{"compound": "rock salt NV", "space_group": "Fm-3m", "method": "PBEsol+DMFT", "maximum PM-phase persistent d-shell moment [μ_B]": 0.423, "maximum instantaneous local moment of a d shell [μ_B]": 1.779, "m*/m_band": 1.574}
{"compound": "Ag2Mg3Rh", "system": "film, in (101) orientation,, slab thickness of about 9 Å, surface indexed in the ordered cell", "method": "PBEsol+DMFT", "maximum PM-phase persistent d-shell moment [μ_B]": 0.034, "maximum instantaneous local moment of a d shell [μ_B]": 0.934, "m*/m_band": 1.035}
{"compound": "Co2MnRu3", "space_group": "Amm2", "method": "PBEsol+DMFT", "maximum PM-phase persistent d-shell moment [μ_B]": 0.744, "maximum instantaneous local moment of a d shell [μ_B]": 2.261, "m*/m_band": 1.533}
{"compound": "In2MgPd5", "space_group": "I4/mmm", "method": "PBEsol+DMFT", "maximum PM-phase persistent d-shell moment [μ_B]": 0.015, "maximum instantaneous local moment of a d shell [μ_B]": 0.607, "m*/m_band": 1.016}
{"compound": "delafossite CoO2Pd", "method": "PBEsol+DMFT", "maximum PM-phase persistent d-shell moment [μ_B]": 0.095, "maximum instantaneous local moment of a d shell [μ_B]": 1.030}
{"compound": "CuIr3Ni2", "space_group": "P4mm", "method": "PBEsol+DMFT", "maximum PM-phase persistent d-shell moment [μ_B]": 0.205, "maximum instantaneous local moment of a d shell [μ_B]": 1.060, "m*/m_band": 1.316}
{"compound": "Ta4FeP", "space_group": "P4/mcc", "method": "PBEsol+DMFT", "maximum PM-phase persistent d-shell moment [μ_B]": 0.235, "maximum instantaneous local moment of a d shell [μ_B]": 1.734, "m*/m_band": 1.081}
{"compound": "AgNi2SbTe4", "space_group": "I-42m", "method": "PBEsol+DMFT", "maximum PM-phase persistent d-shell moment [μ_B]": 0.187, "maximum instantaneous local moment of a d shell [μ_B]": 0.976, "m*/m_band": 1.484}
{"compound": "FeNiPt2", "space_group": "P4/mmm", "method": "PBEsol+DMFT", "maximum PM-phase persistent d-shell moment [μ_B]": 2.816, "maximum instantaneous local moment of a d shell [μ_B]": 2.980}
{"compound": "ordered TiSi0.5Ge0.5", "space_group": "Pmc21", "method": "PBEsol+DMFT", "maximum PM-phase persistent d-shell moment [μ_B]": 0.061, "maximum instantaneous local moment of a d shell [μ_B]": 1.642, "m*/m_band": 1.144}
{"compound": "Nb2S6W", "space_group": "C2/m", "method": "PBEsol+DMFT", "maximum PM-phase persistent d-shell moment [μ_B]": 0.087, "maximum instantaneous local moment of a d shell [μ_B]": 1.664, "m*/m_band": 1.039}
{"compound": "Al6Co3Ir3Ta4", "space_group": "Fmm2", "system": "ordered Fmm2 structure with 75% unlike-atom pairs", "method": "PBEsol+DMFT", "maximum PM-phase persistent d-shell moment [μ_B]": 0.563, "maximum instantaneous local moment of a d shell [μ_B]": 1.550, "m*/m_band": 1.328}
{"compound": "CoIrSi", "space_group": "P4/nmm", "method": "PBEsol+DMFT", "maximum PM-phase persistent d-shell moment [μ_B]": 0.302, "maximum instantaneous local moment of a d shell [μ_B]": 1.405, "m*/m_band": 1.314}
{"compound": "IrMnO4", "space_group": "C2/m", "method": "PBEsol+DMFT", "maximum PM-phase persistent d-shell moment [μ_B]": 3.057, "maximum instantaneous local moment of a d shell [μ_B]": 3.251}
{"compound": "VPt3", "system": "(001) film, about 9 Å thick ({0001} on the underlying hexagonal axes)", "method": "PBEsol+DMFT", "maximum PM-phase persistent d-shell moment [μ_B]": 0.729, "maximum instantaneous local moment of a d shell [μ_B]": 2.033, "m*/m_band": 1.315}
{"compound": "F5MgMo", "space_group": "C2/c", "system": "V_F^{0} center (site 1 of 3), periodic cell with 28 atoms", "method": "PBEsol+DMFT", "remark": "not the ground state", "maximum PM-phase persistent d-shell moment [μ_B]": 2.874, "maximum instantaneous local moment of a d shell [μ_B]": 2.968}